DFT results

Task: estimate the DFT-r2SCAN result for LiAsF6·H2O (space group No. 74).
Answer: bulk over shear modulus 1.44, longitudinal sound speed 4.02 km/s, transverse sound speed 2.41 km/s, mean sound speed 2.67 km/s, Debye temperature 359 K and minimum lattice thermal conductivity 1.0 W/(m K)

Q: What does DFT-r2SCAN give for LuBe13 (space group Fm-3c) (remark: metallic, and in good metals electrons carry most of the heat)?
A: The bulk over shear modulus is 0.87, the longitudinal sound speed is 8.80 km/s, the transverse sound speed is 5.93 km/s, the mean sound speed is 6.48 km/s, the Debye temperature is 920 K and the minimum lattice thermal conductivity is 2.6 W/(m K).

Task: estimate the DFT-r2SCAN result for Cr8Mn (space group No. 139) (remark: metallic, and in good metals electrons carry most of the heat).
Answer: bulk over shear modulus 0.75, longitudinal sound speed 5.82 km/s, transverse sound speed 4.03 km/s, mean sound speed 4.39 km/s, Debye temperature 553 K and minimum lattice thermal conductivity 1.4 W/(m K)

Task: estimate the DFT-r2SCAN result for TiNi4Al3 (space group No. 123) (remark: metallic, and in good metals electrons carry most of the heat).
Answer: bulk over shear modulus 2.16, longitudinal sound speed 6.80 km/s, transverse sound speed 3.63 km/s, mean sound speed 4.06 km/s, Debye temperature 526 K and minimum lattice thermal conductivity 1.5 W/(m K)

Q: What does DFT-r2SCAN give for Sc2Pd9Ag (space group No. 123) (remark: metallic, and in good metals electrons carry most of the heat)?
A: The bulk over shear modulus is 3.06, the longitudinal sound speed is 4.71 km/s, the transverse sound speed is 2.24 km/s, the mean sound speed is 2.52 km/s, the Debye temperature is 301 K and the minimum lattice thermal conductivity is 0.82 W/(m K).

Q: What does DFT-r2SCAN give for K2Hg2(SO3)Cl4 (space group P21/m)?
A: The bulk over shear modulus is 2.81, the longitudinal sound speed is 2.78 km/s, the transverse sound speed is 1.37 km/s, the mean sound speed is 1.54 km/s, the Debye temperature is 161 K and the minimum lattice thermal conductivity is 0.38 W/(m K).

Q: What does r2SCAN+rVV10 give for C18H28N2O2 (space group P-1)?
A: The bulk over shear modulus is 2.03, the longitudinal sound speed is 3.99 km/s, the transverse sound speed is 2.18 km/s, the mean sound speed is 2.43 km/s, the Debye temperature is 365 K and the minimum lattice thermal conductivity is 1.2 W/(m K).

Task: estimate the r2SCAN+rVV10 result for Ba2LaTe3 (space group No. 164) (remark: metallic, and in good metals electrons carry most of the heat).
Answer: bulk over shear modulus 1.83, longitudinal sound speed 3.54 km/s, transverse sound speed 1.99 km/s, mean sound speed 2.21 km/s, Debye temperature 194 K and minimum lattice thermal conductivity 0.36 W/(m K)

Q: What does DFT-r2SCAN give for RbAmO2(CO3) (space group P63/mmc)?
A: The bulk over shear modulus is 1.77, the longitudinal sound speed is 3.25 km/s, the transverse sound speed is 1.84 km/s, the mean sound speed is 2.05 km/s, the Debye temperature is 247 K and the minimum lattice thermal conductivity is 0.63 W/(m K).

Q: What does DFT-r2SCAN give for La3Rh9B2As (space group No. 164) (remark: metallic, and in good metals electrons carry most of the heat)?
A: The bulk over shear modulus is 6.90, the longitudinal sound speed is 4.50 km/s, the transverse sound speed is 1.57 km/s, the mean sound speed is 1.78 km/s, the Debye temperature is 208 K and the minimum lattice thermal conductivity is 0.65 W/(m K).

Task: estimate the r2SCAN+rVV10 result for La8Sb5As (space group No. 82) (remark: metallic, and in good metals electrons carry most of the heat).
Answer: bulk over shear modulus 2.01, longitudinal sound speed 3.85 km/s, transverse sound speed 2.11 km/s, mean sound speed 2.35 km/s, Debye temperature 221 K and minimum lattice thermal conductivity 0.45 W/(m K)

Q: What does DFT-r2SCAN give for Fe3NiP8 (space group No. 10) (remark: metallic, and in good metals electrons carry most of the heat)?
A: The bulk over shear modulus is 1.21, the longitudinal sound speed is 8.44 km/s, the transverse sound speed is 5.30 km/s, the mean sound speed is 5.83 km/s, the Debye temperature is 741 K and the minimum lattice thermal conductivity is 1.9 W/(m K).